We ran rVV10 on the Lu-In compound Lu5In3 [P63/mcm] and found that its formation energy is -0.3 eV per atom.
When the Rh-Ni-Pt compound RhNi2Pt2 [C2/m] is calculated with r2SCAN, the formation energy is -0.1 eV per atom.
We ran r2SCAN+U+rVV10 on rubidium barium chromium bromide (RbBa2CrBr8) [P2/m] and found that its formation energy is -1.9 eV per atom.
When Y2ZnAlSiAsO2 [R3m] is calculated with r2SCAN+rVV10, the formation energy is -1.9 eV per atom.
When the Y-Mg-Rh compound YMg3Rh8 [R3m] is calculated with r2SCAN, the formation energy is -0.4 eV per atom.
We ran r2SCAN on the La-Rh-Zn compound La4Rh3Zn [Pmm2] and found that its formation energy is -0.7 eV per atom.
We ran r2SCAN+SOC on titanium carbide (Ti3C2) [R-3c] and found that its formation energy is -0.8 eV per atom.
When zirconium ruthenium oxide (ZrRuO4) [P21/c] is calculated with r2SCAN, the formation energy is -2.4 eV per atom.
We ran r2SCAN on ScZrRh6 [P4/mmm] and found that its formation energy is -0.7 eV per atom.
We ran r2SCAN on the Hf-Ni-Pd-Pt compound HfNiPdPt [Pmmm] and found that its formation energy is -0.8 eV per atom.
We ran r2SCAN on tin tungsten oxide (Sn3W2O9) [P63/m] and found that its formation energy is -1.9 eV per atom.
We ran HSE06 on potassium gold hydride (K2AuH5) [I4mm] and found that its formation energy is -0.2 eV per atom.
We ran r2SCAN on alpha-Gd2Si2O7 and found that its formation energy is -3.4 eV per atom.
When lanthanum bismuth selenide (La3Bi2Se) [Immm] is calculated with r2SCAN, the formation energy is -1.6 eV per atom.
We ran r2SCAN on ordered Sr0.5Ca0.5O2 [C2] and found that its formation energy is -2.1 eV per atom.
We ran r2SCAN on FeCo3 [P-3m1] (remark: doubtful) and found that its formation energy is 0.0 eV per atom.
We ran HSE06 on copper beryllium gallium sulfide (CuBe2GaS4) [I-42m] and found that its formation energy is -0.9 eV per atom.
When Ba2PbO6H6 [R-3] is calculated with r2SCAN+rVV10, the formation energy is -1.7 eV per atom.
We ran vdW-DF-C09 on the La-Lu-Sc-Ag compound LaLuScAg3 [I4/mmm] (remark: doubtful: it includes the strain energy of another functional's geometry) and found that its formation energy is -0.3 eV per atom.
We ran r2SCAN+rVV10 on WSe3 [P1] and found that its formation energy is -0.4 eV per atom.
When barium tin iodide (BaSn2I6) [R-3m] is calculated with r2SCAN+rVV10, the formation energy is -1.0 eV per atom.
When yttrium nickel germanide (YNiGe3) [Cmmm] is calculated with HSEsol, the formation energy is -0.7 eV per atom.
We ran PBEsol on the Nd-Ir-Cd compound NdIr2Cd [Pmma] and found that its formation energy is -0.3 eV per atom.
We ran r2SCAN+rVV10 on AgBiO2 [P21/m] and found that its formation energy is -0.9 eV per atom.